Computed values

r2SCAN+rVV10 with HSE06 band edges run on cubic RbF(100) on top of cubic BaS(100) finished: valence band lineup (film measured from the substrate) = -4.01 eV, conduction band lineup (film measured from the substrate) = 0.668 eV
r2SCAN+rVV10 with HSE06 band edges run on F-43m ZnSe(110) on P4/nmm SnO(001) finished: valence band lineup (film measured from the substrate) = -0.979 eV, conduction band lineup (film measured from the substrate) = 1.12 eV
r2SCAN+rVV10 with HSE06 band edges run on monoclinic Y₂MoO₆(010) on top of cubic BP(110) finished: valence band lineup (film measured from the substrate) = -2.60 eV, conduction band lineup (film measured from the substrate) = -1.22 eV
r2SCAN+rVV10 with HSE06 band edges run on tetragonal PbClF(001) on top of cubic BaSnO₃(100) finished: valence band lineup (film measured from the substrate) = -1.56 eV, conduction band lineup (film measured from the substrate) = 0.143 eV
r2SCAN+rVV10 with HSE06 band edges run on I4/mmm SrO2(001) on Fm-3m HfO2(110) finished: valence band lineup (film measured from the substrate) = 0.32 eV, conduction band lineup (film measured from the substrate) = -0.40 eV
r2SCAN+rVV10 with dielectric-dependent hybrid r2SCAN band edges run on tetragonal AgAlSe₂(103) on top of tetragonal AgGaSe₂(103), fit 4 (remark: not checked against measurements) finished: valence band lineup (film measured from the substrate) = -0.40 eV, conduction band lineup (film measured from the substrate) = 0.78 eV
r2SCAN+rVV10 with HSE06 band edges run on cubic FeS₂(100) on top of cubic ZnS(100) finished: valence band lineup (film measured from the substrate) = 0.10 eV, conduction band lineup (film measured from the substrate) = -1.07 eV
r2SCAN+rVV10 with dielectric-dependent hybrid r2SCAN band edges run on tetragonal CuInSe₂(110) on top of tetragonal InGaP₂(112) [zincblende (110)], fit 2 (remark: not checked against measurements) finished: valence band lineup (film measured from the substrate) = 0.18 eV, conduction band lineup (film measured from the substrate) = -0.94 eV
r2SCAN+rVV10 with HSE06 band edges run on I41/amd LuVO4(100) on F-43m BeS(111)B finished: valence band lineup (film measured from the substrate) = -3.45 eV, conduction band lineup (film measured from the substrate) = -3.11 eV
r2SCAN+rVV10 with HSE06 band edges run on rhombohedral GeSb₂Te₄(0001) on top of monoclinic ZrSe₃(001) finished: valence band lineup (film measured from the substrate) = 0.89 eV
r2SCAN+rVV10 with HSE06 band edges run on monoclinic Sc₂Si₂O₇(010) on top of cubic PbTe(100) finished: valence band lineup (film measured from the substrate) = -3.30 eV, conduction band lineup (film measured from the substrate) = 2.70 eV
r2SCAN+rVV10 with HSE06 band edges run on P-3m1 PtS2(0001) on Fd-3m Ge(111) finished: valence band lineup (film measured from the substrate) = -0.519 eV, conduction band lineup (film measured from the substrate) = 0.00959 eV
r2SCAN+rVV10 with HSE06 band edges run on tetragonal BiOI(001) on top of hexagonal MoSe₂(0001) finished: valence band lineup (film measured from the substrate) = -1.50 eV, conduction band lineup (film measured from the substrate) = -0.894 eV
r2SCAN+rVV10 with HSE06 band edges run on orthorhombic GdGaO₃(001) on top of cubic CsHgF₃(110) (remark: 4f levels left out) finished: valence band lineup (film measured from the substrate) = 0.812 eV, conduction band lineup (film measured from the substrate) = 4.30 eV
r2SCAN+rVV10 with HSE06 band edges run on tetragonal PtS(101) on top of orthorhombic InGaN₂(110) [wurtzite (10-10)] finished: valence band lineup (film measured from the substrate) = 1.07 eV, conduction band lineup (film measured from the substrate) = 1.04 eV
r2SCAN+rVV10 with HSE06 band edges run on P21/c Ca3WO6(10-1) on Ia-3 La2O3(110) finished: valence band lineup (film measured from the substrate) = -0.432 eV, conduction band lineup (film measured from the substrate) = -0.723 eV
r2SCAN+rVV10 with HSE06 band edges run on C2/c LuNbO4(010) on C2/c BiVO4(010) finished: valence band lineup (film measured from the substrate) = -0.901 eV, conduction band lineup (film measured from the substrate) = 1.16 eV
r2SCAN+rVV10 with HSE06 band edges run on cubic KF(100) on top of orthorhombic CaTiO₃(010) finished: valence band lineup (film measured from the substrate) = -2.81 eV, conduction band lineup (film measured from the substrate) = 1.66 eV
r2SCAN+rVV10 with HSE06 band edges run on orthorhombic SrHfO₃(001) on top of orthorhombic MgB₇(010) finished: valence band lineup (film measured from the substrate) = -3.75 eV, conduction band lineup (film measured from the substrate) = -0.159 eV
r2SCAN+rVV10 with HSE06 band edges run on P21/c XeF3(10-1) on Fdd2 Ag2O3(110) finished: valence band lineup (film measured from the substrate) = -0.20 eV, conduction band lineup (film measured from the substrate) = 2.33 eV
r2SCAN+rVV10 with HSE06 band edges run on Fm-3m HfO2(110) on P21/c Ba3As14(010) finished: valence band lineup (film measured from the substrate) = -2.87 eV, conduction band lineup (film measured from the substrate) = 0.799 eV
r2SCAN+rVV10 with HSE06 band edges run on cubic SrF₂(110) on top of monoclinic Ca₃WO₆(001), fit 3 finished: valence band lineup (film measured from the substrate) = -2.96 eV, conduction band lineup (film measured from the substrate) = 1.49 eV
r2SCAN+rVV10 with HSE06 band edges run on hexagonal YInO₃(101̄0) on top of tetragonal KN₃(001) finished: valence band lineup (film measured from the substrate) = -0.480 eV, conduction band lineup (film measured from the substrate) = -2.43 eV
r2SCAN+rVV10 with HSE06 band edges run on monoclinic In₂Ge₂O₇(010) on top of trigonal Mg₄Ta₂O₉(0001) finished: valence band lineup (film measured from the substrate) = -0.150 eV, conduction band lineup (film measured from the substrate) = -2.16 eV